Computed values

| Formula | Space group | Case | Method | Remark | Effective mass of electrons [m_e] |
|---|---|---|---|---|---|
| LiBaCoH6 | P312 | - | r²SCAN | - | 1.90 |
| GaAl5SbAs5 | Pmm2 | [100]–[010] shear strain: +1.5% | r²SCAN | doubtful | 0.30 |
| Ca2CeThAs4 | P2/m | - | r²SCAN+rVV10 | - | 25.00 |
| Cs2MgNp2Se6 | C2/m | - | r²SCAN+rVV10 | - | 32.00 |
| GeI2 | P63mc | sheet, 1 layer | HSEsol | - | 0.22 |
| GeMn2F6 | P-31m | - | r²SCAN | - | 0.76 |
| Ca2AlGaSn2H2 | P3m1 | - | SG4 | doubtful: the gap is so narrow that the bands may be inverted | 0.29 |
| Ce3AgS6 | Cmc21 | - | r²SCAN | - | 34.00 |
| Ca2Zn2SO3 | Pmm2 | - | WC | - | 0.29 |
| C8H4N2 | P21/c | - | r²SCAN+rVV10 | - | 3.20 |
| AlGeSe | R-3m | - | r²SCAN+rVV10 | - | 0.55 |
| NaSrHfNbO6 | F-43m | - | PBEsol | - | 0.48 |
| BaAg2Se2 | Pnma | - | r²SCAN+rVV10 | - | 0.21 |
| Na4MgSi2Te6 | C2 | - | r²SCAN+rVV10 | - | 0.70 |
| CsVP2S7 | C2 | - | r²SCAN | - | 9.80 |
| Na2PbSiSe4 | I-42m | - | MGGAC | doubtful | 0.60 |